Simulation summary

BeAg2SiS4 (space group I-4, no. 82), phosphorus substituting for silicon (P_{Si}), growth conditions most conducive to defect formation by r2SCAN with HSE06 band edges (remark: further charges may be stable) → defect formation energy E^f for a mid-gap Fermi level 1.22 eV
InBa2O3Cl (space group P4/nmm, no. 129) by r2SCAN+D3(BJ) → static k value 18.2
hexagonal AlN(10-10) covered by orthorhombic Mo2C(010) by r2SCAN+rVV10 (remark: this method failed a lab check: work of separation) → ideal work of separation 3.35 J/m2
MnCoRhGe (space group F-43m) by r2SCAN → ε′(633 nm) 13, ε″(633 nm) 12
AuMgSb (space group P63mc, no. 186) by r2SCAN → density 8.36 g cm⁻³, E_coh per atom 2.93 eV per atom, density of states at the Fermi level 0.194 per eV per atom
MgLiCsS2 (space group I-4m2, no. 119) by r2SCAN+rVV10 → average electron effective mass 0.47 mₑ
FeW3B4 (space group Pmm2, no. 25) by r2SCAN → single-crystal elastic constant C11 586 GPa, single-crystal elastic constant C12 201 GPa, single-crystal elastic constant C13 192 GPa, single-crystal elastic constant C22 533 GPa, single-crystal elastic constant C23 222 GPa, single-crystal elastic constant C33 548 GPa
Zn4CdTe4Se (space group Imm2, no. 44) by r2SCAN (remark: signs depend on the cell's orientation) → SHG coefficient d31 -51.4 pm/V, SHG coefficient d32 47.9 pm/V, SHG coefficient d33 -0.80 pm/V
U2CdK2Se6 (space group C2/m, no. 12) by r2SCAN+rVV10 → heat of formation -1.39 eV per atom
NbAlBaO5 (space group C2/c, no. 15), negative charge carriers (e⁻) by HSE06 with spin–orbit coupling → 900 K Seebeck coefficient when doped to 1e+18 carriers per cubic centimeter -808 uV/K, 900 K Seebeck coefficient when doped to 1e+19 carriers per cubic centimeter -610 uV/K, 900 K Seebeck coefficient when doped to 1e+20 carriers per cubic centimeter -411 uV/K, 900 K Seebeck coefficient when doped to 1e+21 carriers per cubic centimeter -214 uV/K
ZrOTe (space group P4/nmm), N on Te's site, in the growth that favours it most by r2SCAN+rVV10 with HSE06 band edges → formation energy in the +1 charge state with the Fermi level at the valence band maximum 2.26 eV, formation energy in the -1 charge state with the Fermi level at the valence band maximum 3.24 eV
NaBS2O8 (space group P2/c, no. 13), beryllium substituting for boron (Be_{B}) by r2SCAN with HSE06 band edges (remark: further charges may be stable) → ε(−/0) − E_v 2.46 eV, E_c − ε(−/0) 5.79 eV
Zn2Ru2SrC (space group P4/mmm, no. 123) by r2SCAN → partial DOS of Sr 4d states at E_F per eV and Sr atom 0.22, partial DOS of Ru 4d states at E_F per eV and Ru atom 0.84, partial DOS of Zn 3d states at E_F per eV and Zn atom 0.012, partial DOS of C 2p states at E_F per eV and C atom 0.12
CsRuN6H18Cl4O8 (space group R-3, no. 148) by r2SCAN+rVV10 → N 2p orbital occupancy per atom 4.3, N 2p-band center vs. VBM (occupied states) -6.40 eV, H 1s orbital occupancy per atom 0.4, H 1s-band center vs. VBM (occupied states) -7.47 eV, Cl 3p orbital occupancy per atom 3.5, Cl 3p-band center vs. VBM (occupied states) -2.86 eV
HfBaGe2O7 (space group C2, no. 5) by r2SCAN (remark: signs depend on the cell's orientation) → SHG coefficient d22 -0.74 pm/V, SHG coefficient d23 0.73 pm/V, SHG coefficient d14 -0.72 pm/V, SHG coefficient d16 -0.31 pm/V
PbSe4 (space group P21, no. 4) by DEVSIM on a coarser mesh, from AMSET on HSE06's bands → I_ON of the RO nFET 665 μA/μm, pFET on-current in the ring oscillator 608 μA/μm
crystalline Al3V on amorphous ZrO2 with 4.5 O/nm² between them by r2SCAN (remark: a learned potential made the glass; this method failed its lab check) → effective metal work function 3.671 eV
GaTaTiC (10-11) (space group P63mc, no. 186), Ta termination above C and, on the other side, Ga termination above Ta and C by r2SCAN → surface energy γ̄ (mean of top and bottom surfaces) 2.40 J/m2, average tensile surface stress (τ_11 + τ_22)/2 1.8 N/m
BaGeTeO6 (space group P312, no. 149), antisite tellurium on the germanium sublattice (Te_{Ge}) by HSE06 (remark: further charges may be stable) → ε(0/2+) − E_v 3.10 eV, E_c − ε(0/2+) 1.93 eV
In3Ag2RhMg3 (space group P-62m, no. 189) by r2SCAN → Bader partial charge averaged over Mg sites 1.55 e, Bader partial charge averaged over Rh sites -1.33 e, Bader partial charge averaged over Ag sites -1.31 e, Bader partial charge averaged over In sites -0.23 e
MgCa2Te2S (space group Immm, no. 71) by HSE06 → density 3.923 g cm⁻³, average nearest-neighbour interatomic distance 2.858 Å, lattice parameter along the a axis 4.171 Å, length of lattice vector b 6.230 Å, c 12.76 Å, average nearest-neighbor distance around S (CN = 6) 2.917 Å
Ba2IrNiO6 (space group Fm-3m), +3% biaxial strain in the (001) plane, other dimensions held by HSE06 → lowest optical phonon frequency at Γ (imaginary shown as negative) 100.7 cm-1
BaCaSn (space group Pnma) by PET-MAD-S 1.6 (machine-learned potential) → heat of formation -0.84 eV per atom
NbO (space group Pm-3m) by RPA on RPBE's orbitals, for r2SCAN+rVV10's lowest face → E_surf (RPA) 1.81 J/m2
SnInO2 (space group R-3m, no. 166) by SevenNet-0 (machine-learned potential) → second-order elastic constant C44 15.96 GPa, Hill-averaged Poisson ratio 0.364, polycrystalline longitudinal sound velocity 4.630 km/s, transverse sound velocity v_t of the polycrystalline aggregate 2.143 km/s, θ_D from the mean sound velocity 282.2 K
Al11FeLa (space group C2/m, no. 12) by r2SCAN → partial DOS of La 5d states at E_F per eV and La atom 0.55, partial DOS of La 4f states at E_F per eV and La atom 0.14, partial DOS of Fe 3d states at E_F per eV and Fe atom 0.94, partial DOS of Al 3p states at E_F per eV and Al atom 0.21
Al2Hf6N (space group Fm-3m, no. 225) by PBEsol with spin–orbit coupling → ρ(300 K) 210.0 μΩ-cm
TiNb2Si3Ge3 (space group C2) by SevenNet-l3i5 (machine-learned potential) → heat of formation -0.46 eV per atom
C14H10 (space group P21) by r2SCAN+rVV10 → NN C–H separation 1.08 Å, shortest C–C bond length 1.36 Å
SnSe5 (space group C2/m, no. 12), hole transport by HSE06 with spin–orbit coupling → peak relaxation-time-normalized power factor at room temperature 16 ×10¹⁰ W/(m K² s), peak relaxation-time-normalized power factor at 600 K 38 ×10¹⁰ W/(m K² s), peak relaxation-time-normalized power factor at 900 K 60 ×10¹⁰ W/(m K² s)
K3HP2O6F2 (22-1) (space group Cc, no. 9) by r2SCAN → surface formation energy 0.30 J/m2
PtCrMo2N (space group P4/mmm, no. 123) by MACE-MPA-0 (machine-learned potential) → second-order elastic constant C44 115.4 GPa, Hill-averaged Poisson ratio 0.322, polycrystalline longitudinal sound velocity 6.128 km/s, transverse sound velocity v_t of the polycrystalline aggregate 3.143 km/s, θ_D from the mean sound velocity 444.2 K